{"compound": "double perovskite Ba2YReO6", "method": "r²SCAN", "convex hull distance ΔE_hull [meV/atom]": 0.0, "cohesive energy [eV per atom]": 6.20, "N(EF) [per eV per atom]": 0.40, "unrenormalised electronic heat capacity coefficient [mJ/(mol K²)]": 9.5, "D_calc [g/cm³]": 7.28, "formation energy E_f calculated with spin–orbit coupling (SOC) [eV per atom]": -2.922}
{"compound": "Zr2PdSi2", "space_group": "Immm", "method": "PBEsol+DMFT", "γel [mJ/(mol K²)]": 7.170}
{"compound": "CaPdPtGe2", "space_group": "I-4m2, #119", "method": "r²SCAN", "convex hull distance ΔE_hull [meV/atom]": 23, "cohesive energy [eV per atom]": 4.69, "N(EF) [per eV per atom]": 0.49, "unrenormalised electronic heat capacity coefficient [mJ/(mol K²)]": 5.80, "D_calc [g/cm³]": 8.59, "formation energy E_f calculated with spin–orbit coupling (SOC) [eV per atom]": -0.757}
{"compound": "Ni2S3", "space_group": "R-3c", "method": "r²SCAN", "convex hull distance ΔE_hull [meV/atom]": 94, "cohesive energy [eV per atom]": 4.01, "N(EF) [per eV per atom]": 0.33, "unrenormalised electronic heat capacity coefficient [mJ/(mol K²)]": 3.95, "D_calc [g/cm³]": 4.77}
{"compound": "FeN (iron mononitride)", "space_group": "F-43m, #216", "method": "r²SCAN", "molar heat capacity at constant volume at 50 K [J/(mol K)]": 4.8, "molar heat capacity at constant volume at 100 K [J/(mol K)]": 14.8, "molar heat capacity at constant volume at 200 K [J/(mol K)]": 29.0, "molar heat capacity at constant volume at 298 K [J/(mol K)]": 37.6, "molar heat capacity at constant volume at 600 K [J/(mol K)]": 46.2, "molar heat capacity at constant volume at 1000 K [J/(mol K)]": 48.4}
{"compound": "NbRhTe2", "space_group": "P21/c, #14", "method": "r²SCAN+rVV10", "convex hull distance ΔE_hull [meV/atom]": 35, "cohesive energy [eV per atom]": 4.91, "N(EF) [per eV per atom]": 0.32, "unrenormalised electronic heat capacity coefficient [mJ/(mol K²)]": 3.04, "D_calc [g/cm³]": 7.78, "formation energy E_f calculated with spin–orbit coupling (SOC) [eV per atom]": -0.504}
{"compound": "La4InGe3", "space_group": "Pmm2, #25", "method": "r²SCAN", "convex hull distance ΔE_hull [meV/atom]": 52, "cohesive energy [eV per atom]": 4.58, "N(EF) [per eV per atom]": 0.57, "unrenormalised electronic heat capacity coefficient [mJ/(mol K²)]": 10.72, "D_calc [g/cm³]": 6.47}
{"compound": "Ba2AsP", "space_group": "Cm", "method": "r²SCAN+rVV10", "molar heat capacity at constant volume at 50 K [J/(mol K)]": 46.4, "molar heat capacity at constant volume at 100 K [J/(mol K)]": 76.0, "molar heat capacity at constant volume at 200 K [J/(mol K)]": 92.0, "molar heat capacity at constant volume at 298 K [J/(mol K)]": 96.0, "molar heat capacity at constant volume at 600 K [J/(mol K)]": 98.8, "molar heat capacity at constant volume at 1000 K [J/(mol K)]": 99.6}